Cu₈Au₄Ga (space group Pmm2) by DFT (r2SCAN) → resistivity × MFP, worst axis 17.0 ×10⁻¹⁶ Ω m²
HfRhIrGa (space group I-4m2) by DFT (r2SCAN) → resistivity × MFP, worst axis 98.7 ×10⁻¹⁶ Ω m²
HfNbSb (space group Pnma) by DFT (r2SCAN) → resistivity × MFP, worst axis 29.4 ×10⁻¹⁶ Ω m²
Li3MnPtO6 (space group C2) by DFT (r2SCAN) → resistivity × MFP, worst axis 200 ×10⁻¹⁶ Ω m², transport spin polarisation 100 %
NiGaTe (space group R-3m) by r2SCAN+rVV10 → resistivity × MFP, worst axis 27.9 ×10⁻¹⁶ Ω m²
SrLaMgIn (space group P4mm) by DFT (r2SCAN) → resistivity × MFP, worst axis 33.4 ×10⁻¹⁶ Ω m²
Ca₂Pd₆Ge (space group R-3m) by DFT (r2SCAN) → resistivity × MFP, worst axis 26.9 ×10⁻¹⁶ Ω m²
Pd₃Au₄Bi (space group I4/mmm) by DFT (r2SCAN) → resistivity × MFP, worst axis 16.3 ×10⁻¹⁶ Ω m²
Zr6RhN (space group P-1) by DFT (r2SCAN) → resistivity × MFP, worst axis 30.9 ×10⁻¹⁶ Ω m²
Nb3V3Rh2 (space group R32) by DFT (r2SCAN) → resistivity × MFP, worst axis 14.9 ×10⁻¹⁶ Ω m²
Ti₄Zn₃Ga (space group Pmmm) by DFT (r2SCAN) → resistivity × MFP, worst axis 22.6 ×10⁻¹⁶ Ω m²
Y₂Cu₃Ga (space group Fmmm) by DFT (r2SCAN) → resistivity × MFP, worst axis 15.0 ×10⁻¹⁶ Ω m²
Tb₃Ni₇B₂ (space group P6₃/mmc) by DFT (r2SCAN) → resistivity × MFP, worst axis 21.8 ×10⁻¹⁶ Ω m²
MnPt₂Ag (space group P4/mmm) by DFT (r2SCAN) → resistivity × MFP, worst axis 18.6 ×10⁻¹⁶ Ω m²
Sc₂MgHfAs₄ (space group P2/m) by DFT (r2SCAN) → resistivity × MFP, worst axis 65.2 ×10⁻¹⁶ Ω m²
RhCu₃ (space group Cmmm) by DFT (r2SCAN) → resistivity × MFP, worst axis 10.4 ×10⁻¹⁶ Ω m²
Zr₃Te₂ (space group I4/mmm) by r2SCAN+rVV10 → resistivity × MFP, worst axis 172 ×10⁻¹⁶ Ω m²
Sr₂IrCuN (space group P4/mmm) by DFT (r2SCAN) → resistivity × MFP, worst axis 28.6 ×10⁻¹⁶ Ω m²
Ti2NbCu2Zn5 (space group P4/mbm) by DFT (r2SCAN) → resistivity × MFP, worst axis 28.0 ×10⁻¹⁶ Ω m²
Sr2MgPtO6 (space group R-3) by DFT (r2SCAN) → resistivity × MFP, worst axis 37.2 ×10⁻¹⁶ Ω m², transport spin polarisation -100 %
Y₆As₂PSe₃ (space group C2/m) by DFT (r2SCAN) → resistivity × MFP, worst axis 27.0 ×10⁻¹⁶ Ω m²
Fe₂NiPt₃ (space group P4/mmm) by DFT (r2SCAN) → resistivity × MFP, worst axis 13.8 ×10⁻¹⁶ Ω m², transport spin polarisation 44 %
LaFe₂SiP (space group I4mm) by DFT (r2SCAN) → resistivity × MFP, worst axis 42.6 ×10⁻¹⁶ Ω m²
Hf2Ni2P3 (space group C2/m) by DFT (r2SCAN) → resistivity × MFP, worst axis 27.0 ×10⁻¹⁶ Ω m²